Calculated properties

AlAsBiTe4Tl [P2/m, monoclinic] was studied in HISS (remark: doubtful: the cell and its end members may not have kept one structure), where its enthalpy of mixing ΔH_mix from the P2/m end members Tl2BiAsTe4 and Al2BiAsTe4 equals 71.76 meV per atom.